Simulation summary

Crystal	Functional	Work of separation [J/m²]	Shortest distance across [Å]	Interface dipole [eV]
rubidium azide (112) [I4/mcm]/gallium arsenide (100) [F-43m]	r2SCAN+rVV10	0.523	2.16	-2.00